Simulation summary

Crystal & Space group & System & Theory & Remark & Result \\
\hline
AgRb3Se2 & R-3c & - & r²SCAN+rVV10 & - & electron effective mass m* 0.37 mₑ \\
CuNdS2 & P21/c & Tb on the Nd site (Tb_Nd), in the growth that favours it most & r²SCAN with HSE06 band edges & - & E_form (E_F at midgap) 0.06 eV \\
Sr2PdSi3 & Fmmm & - & DFT (r2SCAN) & - & ΔH_f -0.7 eV atom⁻¹ \\
PtCoGe2 & Pmc21 & - & DFT (r2SCAN) & - & R at λ = 450 nm 48 %; R at λ = 550 nm 53 %; R at λ = 633 nm 55 %; R at λ = 650 nm 55 % \\
Cd3HgSe4 & P-43m & N on the Se site (N_Se), in the growth that favours it most & r²SCAN+rVV10 with HSE06 band edges & further charges may be stable & E_f(q = -1, E_F = E_VBM) 4.46 eV \\
Li2Cs2GeO4 & P-1 & - & DFT (r2SCAN) & - & frequency of the highest polar LO mode 775 1/cm \\
PdTl2 & I4/mcm & - & DFT (r2SCAN) & - & Fermi-level density of states g(E_F) in the presence of SOC 0.42 per eV per atom \\
VMnO4 & C2/m & - & r²SCAN+U & - & E_above_hull 18 meV atom⁻¹; theoretical density 3.95 g cm⁻³ \\
CrGeO2 & R-3m & (100) surface & DFT (r2SCAN) & - & surface energy 1.1 J/m2 \\
CoTi2 & Fd-3m & - & DFT (r2SCAN) & - & 3d-projected local density of states at the Fermi level per eV per titanium atom 0.94; 3d-projected local density of states at the Fermi level per eV per cobalt atom 0.41 \\
LaInO3/LaScO3 on LaScO3(001) & - & - & a dielectric-dependent hybrid with spin–orbit coupling & this method failed a lab check: barrier for electrons & conduction band lineup (LaScO3 measured from LaInO3) 1.093 eV \\
Ag2BaGeSe3S & P1 & - & HSE06 with spin–orbit coupling & - & intrinsic Seebeck coefficient along the direction of highest electrical conductivity at 600 K -18 μV/K; intrinsic Seebeck coefficient along the direction of highest electrical conductivity at 900 K -22 μV/K; Seebeck coefficient α without doping (second most conductive axis, T = 600 K) 73 μV/K; Seebeck coefficient α without doping (second most conductive axis, T = 900 K) 57 μV/K; intrinsic Seebeck coefficient along the least conductive principal axis at 600 K -292 μV/K; intrinsic Seebeck coefficient along the least conductive principal axis at 900 K -206 μV/K \\